First-principles data

stannite copper zinc silicon sulfide (No. 121), $\mathrm{N_{S}}$ by r2SCAN with HSE06 band edges → acceptor level (-/0) above E$_{v}$ 0.91 eV, acceptor level (-/0) below E$_{c}$ 1.64 eV
Na2NdBiTe4 (P2/m) by r2SCAN+rVV10 → m$_{e}$*[010] 0.15 m_e, electron effective mass along the a axis 0.34 m_e, conduction-band effective mass normal to the (001) plane 0.53 m_e
NbCo2Al3 (P4/mmm) by DFT-HSE06 → DOS within ~0.4 eV of E$_{F}$ 0.320 states/eV per atom
CoCrTe$_{4}$ (No. 10) by r2SCAN+rVV10 → bulk elastic modulus 45 GPa
indium gallium zinc oxide (ZnInGaO$_{4}$) (No. 160), $\mathrm{Ag_{In}}$ by DFT-HSE06 → zero-phonon transition energy for hole capture by the q = -1 defect 1.80 eV, lattice relaxation energy for hole capture by the -1 charge state 0.87 eV, mean phonon energy ħω for hole capture at q = -1 43 meV, HR factor S, lower limit (h⁺ capture, charge state -1) 20.3, classical barrier for nonradiative hole capture in charge state -1 0.25 eV, emission peak energy for radiative hole capture in charge state -1 0.93 eV
Cu3NbTeSe3 (R3m) by DFT-r2SCAN → strongest IR peak position 313 1/cm, infrared intensity I$_{IR}$ of the strongest IR-active phonon 139 km/mol, total integrated IR intensity 214 km/mol, highest longitudinal-optic (LO) polar mode frequency 317 1/cm
MgGa$_{2}$SiN$_{4}$ (No. 121), $\mathrm{C_{N}}$, under the most favorable growth conditions for the defect by r2SCAN with HSE06 band edges → defect formation energy at mid-gap 2.45 eV
olivine LiNiAsO$_{4}$ by r2SCAN+U → formation energy relative to the convex hull 5 meV atom⁻¹, ρ 4.59 g/cc
CaAgSn (No. 187) by DFT-r2SCAN → NN Ag–Sn separation 2.78 Å, NN Ca–Ag separation 3.19 Å, NN Ca–Sn separation 3.20 Å
Zn$_{4}$O$_{3}$S (No. 121) by DFT-r2SCAN → electronic contribution to the dielectric constant 4.91, frequency of the lowest-lying optic mode at the zone centre 113 1/cm, highest Γ-point phonon frequency including LO–TO splitting 523 1/cm, average frequency ω$_{avg}$ of the polar lattice vibrations 346 1/cm
MoNiRhPt (No. 119) by DFT-r2SCAN → Drude plasma frequency 5.14 eV, RMS Fermi velocity 4.40 ×10⁵ m/s, resistivity–mean free path product (ρλ) 8.78 ×10⁻¹⁶ Ω m², ω$_{p}$,min 5.04 eV, ħω_p (max) 5.19 eV, ρλ along the most favorable axis 8.42 ×10⁻¹⁶ Ω m²
KNa2RhF6 (P21/c) by DFT-r2SCAN → hole band mass in a direction inclined at 3° to [100] 16 m_e
Bi$_{2}$GeO$_{5}$ (No. 15) by DFT-r2SCAN → elastic tensor component C$_{46}$ 2.4 GPa
Se$_{2}$Br (No. 12) by r2SCAN+rVV10 shifted to the HSE06 gap → refractive index in the long-wavelength limit 3.25, electronic contribution to the dielectric constant 10.6, index of refraction at 589 nm 4.08, long-wavelength birefringence 1.226, Δn at 589 nm 1.781, direct absorption edge (α = 1 μm⁻¹) 1.85 eV
Na$_{2}$Mg$_{5}$Ga$_{3}$ (No. 139) by Meep, on r2SCAN → wire-grid polarizer extinction ratio at 365 nm 25.0 dB, optical transmission through the wire-grid polarizer (WGP) at 365 nm 78 %
Ba$_{5}$Ga$_{4}$Se$_{10}$ (No. 42) by r2SCAN and r2SCAN+rVV10 → electronic contribution to the dielectric constant 6.19, ionic contribution to the dielectric constant 9.23, optical index n 2.49, birefringence magnitude 0.079, reflectivity below the band gap 0.182, electronic polarizability α$_{e}$ 81.4 Å³ per formula unit